Calculated properties

Q: What does PBEsol give for NaAgO (space group Cmme)?
A: The lowest zone-center optical phonon frequency (negative if imaginary) is 89.67 cm-1.

Task: estimate the optB88-vdW result for SnHgSeTe (space group Pmc21, no. 26).
Answer: lowest zone-center optical phonon frequency (negative if imaginary) 21.30 cm-1

Task: estimate the PBEsol result for Au7Cu (space group Fmmm).
Answer: lowest zone-center optical phonon frequency (negative if imaginary) 41.77 cm-1

Q: What does r2SCAN give for YScCu2O2Se2 (space group P4mm, no. 99)?
A: The lowest zone-center optical phonon frequency (negative if imaginary) is 45.34 cm-1, the average high-frequency dielectric constant is 7.833 and the directionally averaged long-wavelength refractive index is 2.799.

Q: What does PET-OMat-S (machine-learned potential) give for LaNiGe (space group I41md, no. 109)?
A: The lowest zone-center optical phonon frequency (negative if imaginary) is 60.45 cm-1.

Task: estimate the PBEsol result for Li6NI3 (space group P-3m1, no. 164).
Answer: lowest zone-center optical phonon frequency (negative if imaginary) 44.29 cm-1, average high-frequency dielectric constant 4.750, directionally averaged long-wavelength refractive index 2.179 and signed birefringence (nε − nω) 0.018

Task: estimate the HSE06 result for PtAuIn2 (space group P-3m1, no. 164).
Answer: lowest zone-center optical phonon frequency (negative if imaginary) 82.48 cm-1

Q: What does HSE06 give for Pt2AgGa2 (space group P-3m1, no. 164)?
A: The lowest zone-center optical phonon frequency (negative if imaginary) is 70.15 cm-1.

Q: What does MACE-MPA-0 (machine-learned potential) give for WMoRhCu (space group Pmmm)?
A: The lowest zone-center optical phonon frequency (negative if imaginary) is 90.14 cm-1.

Task: estimate the r2SCAN result for Zr2Pt2GeSn (space group R3m, no. 160).
Answer: lowest zone-center optical phonon frequency (negative if imaginary) 81.72 cm-1, average high-frequency dielectric constant 15.85 and directionally averaged long-wavelength refractive index 3.981

Task: estimate the r2SCAN result for Be2SnGeP2As2 (space group C2).
Answer: lowest zone-center optical phonon frequency (negative if imaginary) 104.5 cm-1

Task: estimate the PBEsol result for MgAgSe2O6 (space group C2/m, no. 12) (-1.2% uniaxial strain along [100]).
Answer: lowest zone-center optical phonon frequency (negative if imaginary) 98.70 cm-1

Task: estimate the r2SCAN+D3(BJ)-ATM result for delafossite ScCuO2 (space group R-3m, no. 166) (-0.8% uniaxial strain along [1-100]).
Answer: lowest zone-center optical phonon frequency (negative if imaginary) 137.5 cm-1, average high-frequency dielectric constant 5.543 and directionally averaged long-wavelength refractive index 2.354

Task: estimate the PBEsol result for antiperovskite Mg3NSb.
Answer: lowest zone-center optical phonon frequency (negative if imaginary) 153.8 cm-1, direction-averaged lattice contribution to the thermal conductivity at 300 K 8.337 W/(m·K) and average κL at 300 K (isotopically pure) 8.556 W/(m·K)

Q: What does PET-OMAD-S+D3(BJ) (machine-learned potential) give for cubic rubidium magnesium chloride (+0.5% biaxial strain in the (110) plane)?
A: The lowest zone-center optical phonon frequency (negative if imaginary) is 70.94 cm-1.

Task: estimate the SevenNet-l3i5 (machine-learned potential) result for In3GaPSb3 (space group Pm, no. 6) (+3% shear strain between [001] and [010]).
Answer: lowest zone-center optical phonon frequency (negative if imaginary) 30.09 cm-1

Q: What does HSE06 give for VZnAl2 (space group I-4m2, no. 119)?
A: The lowest zone-center optical phonon frequency (negative if imaginary) is 174.0 cm-1.

Task: estimate the r2SCAN result for Hf5Ga2C3 (space group R-3m, no. 166) (at 4 GPa).
Answer: lowest zone-center optical phonon frequency (negative if imaginary) 50.93 cm-1

Task: estimate the PET-OMat-S (machine-learned potential) result for In3Al4P4As3 (space group R3m, no. 160) (at 2 GPa).
Answer: lowest zone-center optical phonon frequency (negative if imaginary) 31.76 cm-1

Task: estimate the r2SCAN+D4 result for RbO2Cl (space group Cmcm, no. 63) (+0.5% biaxial strain in the (001) plane).
Answer: lowest zone-center optical phonon frequency (negative if imaginary) 26.41 cm-1, average high-frequency dielectric constant 2.474 and directionally averaged long-wavelength refractive index 1.573

Task: estimate the PET-MAD-S 1.6 (machine-learned potential) result for sodium hexafluorotitanate (space group P-31m, no. 162).
Answer: lowest zone-center optical phonon frequency (negative if imaginary) 19.85 cm-1

Q: What does PBEsol give for LaInSe2 (space group R-3m, no. 166)?
A: The lowest zone-center optical phonon frequency (negative if imaginary) is 49.63 cm-1, the average high-frequency dielectric constant is 9.263, the direction-averaged lattice contribution to the thermal conductivity at 300 K is 0.939 W/(m·K), the in-plane (⊥ c) lattice thermal conductivity at 300 K is 1.045 W/(m·K), the κL,c(300 K) is 0.725 W/(m·K) and the average κL at 300 K (isotopically pure) is 0.943 W/(m·K).

Q: What does HSE06 give for TiRuAl5 (space group P4/mmm, no. 123)?
A: The lowest zone-center optical phonon frequency (negative if imaginary) is 173.8 cm-1.

Task: estimate the PBEsol result for Ca3Se2Te (space group P-3m1, no. 164) (at 3 GPa).
Answer: lowest zone-center optical phonon frequency (negative if imaginary) 91.25 cm-1, direction-averaged lattice contribution to the thermal conductivity at 300 K 9.326 W/(m·K), in-plane (⊥ c) lattice thermal conductivity at 300 K 9.029 W/(m·K), κL,c(300 K) 9.918 W/(m·K) and average κL at 300 K (isotopically pure) 9.807 W/(m·K)